DFT results

compound  symmetry  functional  Cv (r2SCAN, harmonic, T = 298 K) [J/(mol K)]
PaSbO5  C2/c, monoclinic  r2SCAN, harmonic, at constant volume  134.4
ordered HgSe0.5S0.5  P-4m2, tetragonal  r2SCAN+rVV10, harmonic, at constant volume  47.8
BeGeN2  Pna21, orthorhombic  r2SCAN, harmonic, at constant volume  58.0
Sn2Te5  C2/m, monoclinic  r2SCAN+rVV10, harmonic, at constant volume  171.5